First-principles data

DFT (r2SCAN) run on BaSr2Au2 [P21/m] finished: volume = 36.2 Å³/atom
vdW-DF3-opt1 run on B19 TiPt [Pmma], +4.5% uniaxial strain along [001] (remark: without LO-TO splitting) finished: highest zone-center phonon frequency = 258 cm-1
r2SCAN+rVV10 and r2SCAN run on MgInGaSe4 [I-4] finished: electron Frohlich coupling = 0.600, electron polaron binding = 17 meV, electron polaron mass = 0.23 m_e, hole Frohlich coupling = 1.69, hole polaron binding = 49 meV
HSE06 + spin-orbit coupling run on Sc2TeO6 (scandium tellurate) [P321], p-type carriers (remark: The holes are so heavy that they may hop rather than move in bands, which the calculation assumes) finished: Seebeck coefficient at 900 K (doping 1e+18 per cm³) = 872 μV/K, Seebeck coefficient at 900 K (doping 1e+19 per cm³) = 674 μV/K, Seebeck coefficient at 900 K (doping 1e+20 per cm³) = 475 μV/K, Seebeck coefficient at 900 K (doping 1e+21 per cm³) = 278 μV/K
DFT (r2SCAN) run on Ti2CoPt [P4/mmm] finished: width of hyperbolic range = 0.00 eV, mean interband ε2 from 800 to 2500 nm = 49
HSEsol run on Mg2RuFeO6 [R3], R3 order with 23% unlike pairs (remark: doubtful: the run may have ended in a false, metastable or unconverged electronic or spin state) finished: theoretical band gap = 2.23 eV
HSE06 + spin-orbit coupling run on Cu2InGaSe4 [I-42m] finished: undoped carriers of each sign (600 K) = 6.4e+15 per cm³, undoped carriers of each sign (900 K) = 1.8e+17 per cm³
r2SCAN+D4 run on Lu3CuO6 [P-1], +2% uniaxial strain along [100] finished: energy relative to the unstrained cell = 2.612 meV/atom, uniaxial stress, positive in tension = 3.414 GPa
r2SCAN shifted to the HSE06 gap run on LiMnNpS4 [C2/c] finished: refractive index at long wavelengths = 3.01, electronic permittivity = 9.06, refractive index at 589 nm = 2.35, birefringence at long wavelengths = 0.272, birefringence at 589 nm = 0.711, onset of direct absorption at 1 per μm = 0.97 eV
DFT (r2SCAN) run on Sr(PF6)F [P-1] finished: energy above hull = 0.0 meV/atom, cohesive energy = 4.59 eV/atom, density = 3.56 g/cm³
r2SCAN with HSE06 band edges run on Mg2HgZnS4 [I-42m], Mg-site Li (remark: further charges may be stable) finished: transition level above valence band (+1/-1) = 0.66 eV, transition level below conduction band (+1/-1) = 2.13 eV
DFT (r2SCAN) run on Li3Ce2ZrSe6 [C2/m] finished: formation energy = -1.77 eV/atom
DFT (r2SCAN) run on ordered Cd0.5Hg0.5Te [I-42d] finished: lowest optical phonon at the zone centre (negative if imaginary) = 21.45 cm⁻¹, lattice thermal conductivity along the c axis at 300 K = 1.108 W/(m K)
DFT (r2SCAN) run on Mn2RhTe6 [P-31m] finished: formation energy = -0.40 eV/atom
DFT (r2SCAN) run on Ca8MgZn2 [C2/m] finished: formation energy = -0.07 eV/atom
DFT (r2SCAN) run on Gd2HfO5 [C2/c], at 300 K finished: lattice thermal conductivity = 2.0 W/(m K), isotopically pure lattice thermal conductivity = 2.0 W/(m K), lattice thermal conductivity in 100 nm grains = 1.8 W/(m K), lattice thermal diffusivity = 0.85 mm²/s, isochoric heat capacity = 2.32 MJ/(m³ K), heat capacity weighted anharmonic linewidth percent of frequency = 3.6
DFT (r2SCAN) run on YRhPO [P4/nmm] finished: states at the Fermi level = 0.39 per eV per atom
DFT (r2SCAN) run on MoFe2Pt3 [P4/mmm] (remark: metallic, and in good metals electrons carry most of the heat) finished: bulk over shear modulus = 1.99, longitudinal sound speed = 5.09 km/s, transverse sound speed = 2.79 km/s, mean sound speed = 3.11 km/s, Debye temperature = 382 K, minimum lattice thermal conductivity = 1.0 W/(m K)
DFT (r2SCAN) run on Zr2AlSi [Amm2] finished: states at the Fermi level per eV per atom of its element (Zr 4d) = 0.82, states at the Fermi level per eV per atom of its element (Al 3p) = 0.12, states at the Fermi level per eV per atom of its element (Si 3p) = 0.065
DFT (r2SCAN) run on Sr2RhAu3Sn4 [P-4m2] finished: electrons per atom (filled shells, Rh 4d) = 8.6, band centre from the Fermi level (filled shells, Rh 4d) = -2.05 eV, electrons per atom (filled shells, Au 5d) = 9.7, band centre from the Fermi level (filled shells, Au 5d) = -5.18 eV, electrons per atom (filled shells, Sn 5s) = 1.6, band centre from the Fermi level (filled shells, Sn 5s) = -7.57 eV
DFT (r2SCAN) run on TaMnNi2 [P4/mmm] finished: bulk modulus = 202 GPa
hybrid DFT (HSE06) run on YNiNpO6 [P-31c] finished: theoretical least direct gap = 2.54 eV, theoretical band gap with spin-orbit coupling = 2.32 eV
DFT (r2SCAN) run on Tl5Y3S12 [C2/m] finished: net magnetic moment = 0.00 μB/atom
r2SCAN+rVV10 run on hexagonal V2AlC(0001)/hexagonal Zr2N2S(0001) interface finished: shortest distance across = 1.94 Å, interface dipole = 1.03 eV
r2SCAN+rVV10 run on Cs2Pd3Se4 [Fmmm] finished: rms displacement at 298 K (Cs, a) = 0.150 Å, rms displacement at 298 K (Cs, b) = 0.145 Å, rms displacement at 298 K (Cs, c) = 0.173 Å, rms displacement at 298 K (Pd, a) = 0.119 Å, rms displacement at 298 K (Pd, b) = 0.108 Å, rms displacement at 298 K (Pd, c) = 0.158 Å
DFT (r2SCAN) run on CdGeO3 (cadmium metagermanate) [C2/c], (130) face finished: surface energy = 0.81 J/m2
r2SCAN+U run on MgFeP4O12 [C2/c] finished: nearest neighbours (P–O) = 1.47 Å, nearest neighbours (Mg–O) = 2.00 Å, nearest neighbours (Fe–O) = 2.03 Å
DFT (r2SCAN) run on Ag3AsSe4 [Pmn21] finished: volume = 25.3 Å³/atom
DFT (r2SCAN) run on cubic spinel cadmium orthogermanate finished: density = 6.85 g/cm³, energy above competing phases = 67 meV/atom, cohesive energy = 3.98 eV/atom; vs experimental value: Cd2GeO4 (olivine, Pnma): density = 6.4 g/cm³ (direct density measurement)
DFT (r2SCAN) run on La8Ag2Al [C2/m] finished: volume = 32.0 Å³/atom
DFT (PBEsol) run on NaLi2ScP2 [P-3m1] (remark: doubtful: the gap is so narrow that the bands may be inverted) finished: mean electron effective mass = 0.54 m_e
AM05 run on Ru2Ga2Ge [P-3m1] (remark: doubtful: it includes the strain energy of another functional's geometry) finished: formation energy = -0.21 eV/atom